{"compound": "TlTi2Br6", "space_group": "C2/m", "method": "r²SCAN+U+rVV10 shifted to the HSE06 gap", "long-wavelength limit of the optical refractive index n_∞": 2.38, "electronic dielectric constant": 5.64, "n at 589 nm": 1.98, "birefringence in the long-wavelength limit": 0.910, "refractive-index anisotropy at 589 nm": 0.454, "direct-transition absorption onset at α = 1 × 10⁴ cm⁻¹ [eV]": 0.81}
{"compound": "BaEr2CoO5", "space_group": "Pnma", "method": "r²SCAN+U shifted to the HSE06 gap", "long-wavelength limit of the optical refractive index n_∞": 2.01, "electronic dielectric constant": 4.06, "n at 589 nm": 2.05, "birefringence in the long-wavelength limit": 0.034, "refractive-index anisotropy at 589 nm": 0.039, "Abbe number V_d": 36}
{"compound": "Cd3(SeO3)2(SeO4)", "space_group": "P2_1", "method": "r²SCAN shifted to the HSE06 gap", "long-wavelength limit of the optical refractive index n_∞": 1.86, "electronic dielectric constant": 3.48, "n at 589 nm": 1.90, "birefringence in the long-wavelength limit": 0.083, "refractive-index anisotropy at 589 nm": 0.088, "Abbe number V_d": 36}
{"compound": "ullmannite-type IrSbSe", "method": "r²SCAN shifted to the HSE06 gap", "long-wavelength limit of the optical refractive index n_∞": 3.82, "electronic dielectric constant": 14.6, "n at 589 nm": 4.85, "direct-transition absorption onset at α = 1 × 10⁴ cm⁻¹ [eV]": 2.07, "calculated absorption edge offset above E_g [eV]": 0.16, "direct-transition absorption onset at α = 10 × 10⁴ cm⁻¹ [eV]": 2.21}
{"compound": "NaAgRuCl6", "space_group": "P-31c", "method": "r²SCAN shifted to the HSE06 gap", "long-wavelength limit of the optical refractive index n_∞": 2.29, "electronic dielectric constant": 5.24, "n at 589 nm": 2.40, "birefringence in the long-wavelength limit": 0.109, "refractive-index anisotropy at 589 nm": 0.629, "direct-transition absorption onset at α = 1 × 10⁴ cm⁻¹ [eV]": 1.46}
{"compound": "La3InTe6", "space_group": "Cmc2_1", "method": "r²SCAN+rVV10 shifted to the HSE06 gap", "long-wavelength limit of the optical refractive index n_∞": 2.90, "electronic dielectric constant": 8.41, "n at 589 nm": 3.52, "birefringence in the long-wavelength limit": 0.101, "refractive-index anisotropy at 589 nm": 0.245, "direct-transition absorption onset at α = 1 × 10⁴ cm⁻¹ [eV]": 1.80}
{"compound": "TlLaIn2Cl6", "space_group": "R3", "method": "r²SCAN+rVV10 shifted to the HSE06 gap", "long-wavelength limit of the optical refractive index n_∞": 2.02, "electronic dielectric constant": 4.07, "n at 589 nm": 2.10, "birefringence in the long-wavelength limit": 0.045, "refractive-index anisotropy at 589 nm": 0.072, "Abbe number V_d": 16}
{"compound": "Cs2NiI4", "space_group": "Cmmm", "method": "r²SCAN+U+rVV10 shifted to the HSE06 gap", "long-wavelength limit of the optical refractive index n_∞": 1.84, "electronic dielectric constant": 3.40, "n at 589 nm": 2.01, "birefringence in the long-wavelength limit": 0.199, "refractive-index anisotropy at 589 nm": 0.389, "direct-transition absorption onset at α = 1 × 10⁴ cm⁻¹ [eV]": 2.23}
{"compound": "BaCdSiSe4", "space_group": "Ama2", "method": "r²SCAN+rVV10 shifted to the HSE06 gap", "long-wavelength limit of the optical refractive index n_∞": 2.34, "electronic dielectric constant": 5.47, "n at 589 nm": 2.46, "birefringence in the long-wavelength limit": 0.130, "refractive-index anisotropy at 589 nm": 0.157, "Abbe number V_d": 14}
{"compound": "CsLiNbF6", "space_group": "P312", "method": "r²SCAN shifted to the HSE06 gap", "long-wavelength limit of the optical refractive index n_∞": 1.45, "electronic dielectric constant": 2.11, "n at 589 nm": 1.46, "birefringence in the long-wavelength limit": 0.002, "refractive-index anisotropy at 589 nm": 0.002, "direct-transition absorption onset at α = 1 × 10⁴ cm⁻¹ [eV]": 7.93}
{"compound": "K3Sr2PaO6", "space_group": "C2/m", "method": "r²SCAN shifted to the HSE06 gap", "long-wavelength limit of the optical refractive index n_∞": 1.76, "electronic dielectric constant": 3.08, "n at 589 nm": 1.78, "birefringence in the long-wavelength limit": 0.044, "refractive-index anisotropy at 589 nm": 0.047, "Abbe number V_d": 44}
{"compound": "NaLiO2", "space_group": "P6_3/mmc", "method": "r²SCAN shifted to the HSE06 gap", "long-wavelength limit of the optical refractive index n_∞": 1.57, "electronic dielectric constant": 2.48, "n at 589 nm": 1.59, "birefringence in the long-wavelength limit": 0.249, "refractive-index anisotropy at 589 nm": 0.256, "Abbe number V_d": 37}